r²SCAN predicts that SnTi3 (space group Pm-3m) has an unscreened plasma frequency of 3.52 eV, a Fermi-surface rms average of vF of 3.29 ×10⁵ m/s, an electrical resistivity times electron MFP of 13.8 ×10⁻¹⁶ Ω m² and a spin polarization P of the electric current of -35 %. r²SCAN gives Fe10W2Y (space group Immm) an unscreened plasma frequency of 2.49 eV, a Fermi-surface rms average of vF of 2.53 ×10⁵ m/s, an electrical resistivity times electron MFP of 22.8 ×10⁻¹⁶ Ω m², a min. plasma freq. of 2.18 eV, a largest principal value of ωp of 2.67 eV and an electrical resistivity times electron mean free path (ρ·λ) for transport along the best axis of 20.3 ×10⁻¹⁶ Ω m². r²SCAN predicts that HfRu5V4 (space group P4/mmm) has an unscreened plasma frequency of 3.72 eV, a Fermi-surface rms average of vF of 2.91 ×10⁵ m/s, an electrical resistivity times electron MFP of 11.9 ×10⁻¹⁶ Ω m², a min. plasma freq. of 2.06 eV, a largest principal value of ωp of 4.31 eV and an electrical resistivity times electron mean free path (ρ·λ) for transport along the best axis of 8.96 ×10⁻¹⁶ Ω m². r²SCAN gives Ca2ScZrO6 (space group P21/c) an unscreened plasma frequency of 1.24 eV, a Fermi-surface rms average of vF of 1.01 ×10⁵ m/s, an electrical resistivity times electron MFP of 35.5 ×10⁻¹⁶ Ω m², a min. plasma freq. of 0.84 eV, a largest principal value of ωp of 1.73 eV and an electrical resistivity times electron mean free path (ρ·λ) for transport along the best axis of 19.3 ×10⁻¹⁶ Ω m². r²SCAN predicts that As7Rh12Y2 (space group P-3) has an unscreened plasma frequency of 2.20 eV, a Fermi-surface rms average of vF of 2.12 ×10⁵ m/s, an electrical resistivity times electron MFP of 25.0 ×10⁻¹⁶ Ω m², a min. plasma freq. of 1.86 eV, a largest principal value of ωp of 2.75 eV and an electrical resistivity times electron mean free path (ρ·λ) for transport along the best axis of 16.8 ×10⁻¹⁶ Ω m². r²SCAN predicts that WNi9Ga2 (space group P4/mmm) has an unscreened plasma frequency of 2.24 eV, a Fermi-surface rms average of vF of 3.14 ×10⁵ m/s, an electrical resistivity times electron MFP of 34.4 ×10⁻¹⁶ Ω m², a min. plasma freq. of 1.74 eV, a largest principal value of ωp of 2.46 eV and an electrical resistivity times electron mean free path (ρ·λ) for transport along the best axis of 28.5 ×10⁻¹⁶ Ω m². r²SCAN predicts that Au3In2Sb2 (space group C2/m) has an unscreened plasma frequency of 5.52 eV, a Fermi-surface rms average of vF of 8.66 ×10⁵ m/s, an electrical resistivity times electron MFP of 14.9 ×10⁻¹⁶ Ω m², a min. plasma freq. of 4.69 eV, a largest principal value of ωp of 6.21 eV and an electrical resistivity times electron mean free path (ρ·λ) for transport along the best axis of 12.5 ×10⁻¹⁶ Ω m². r²SCAN gives CuMgZn3 (space group Cmcm) an unscreened plasma frequency of 6.25 eV, a Fermi-surface rms average of vF of 9.14 ×10⁵ m/s, an electrical resistivity times electron MFP of 12.4 ×10⁻¹⁶ Ω m², a min. plasma freq. of 5.03 eV, a largest principal value of ωp of 7.19 eV and an electrical resistivity times electron mean free path (ρ·λ) for transport along the best axis of 10.2 ×10⁻¹⁶ Ω m². r2SCAN+U gives BBiCrO5 (space group C2/c) an unscreened plasma frequency of 1.53 eV, a Fermi-surface rms average of vF of 2.34 ×10⁵ m/s, an electrical resistivity times electron MFP of 53.5 ×10⁻¹⁶ Ω m², a min. plasma freq. of 0.54 eV, a largest principal value of ωp of 2.26 eV and an electrical resistivity times electron mean free path (ρ·λ) for transport along the best axis of 27.3 ×10⁻¹⁶ Ω m². r2SCAN+rVV10 predicts that LaInAs (space group P4/nmm) has an unscreened plasma frequency of 4.64 eV, a Fermi-surface rms average of vF of 8.76 ×10⁵ m/s, an electrical resistivity times electron MFP of 22.5 ×10⁻¹⁶ Ω m², a min. plasma freq. of 2.18 eV, a largest principal value of ωp of 5.47 eV and an electrical resistivity times electron mean free path (ρ·λ) for transport along the best axis of 16.8 ×10⁻¹⁶ Ω m². r²SCAN predicts that SrTaNbIr2 (space group I-4m2) has an unscreened plasma frequency of 3.83 eV, a Fermi-surface rms average of vF of 4.71 ×10⁵ m/s, an electrical resistivity times electron MFP of 16.7 ×10⁻¹⁶ Ω m², a min. plasma freq. of 3.02 eV, a largest principal value of ωp of 4.18 eV and an electrical resistivity times electron mean free path (ρ·λ) for transport along the best axis of 14.5 ×10⁻¹⁶ Ω m². r²SCAN gives Ga2IrZr6 (space group P-62m) an unscreened plasma frequency of 3.80 eV, a Fermi-surface rms average of vF of 3.13 ×10⁵ m/s, an electrical resistivity times electron MFP of 11.9 ×10⁻¹⁶ Ω m², a min. plasma freq. of 2.59 eV, a largest principal value of ωp of 5.46 eV and an electrical resistivity times electron mean free path (ρ·λ) for transport along the best axis of 6.70 ×10⁻¹⁶ Ω m².